Calculated properties

monoclinic ScAu$_2$NiO$_6$ (C2/c) by r²SCAN+U -> C11 227 GPa, C12 79.3 GPa, C13 111 GPa, C22 308 GPa, C23 58.9 GPa, C33 164 GPa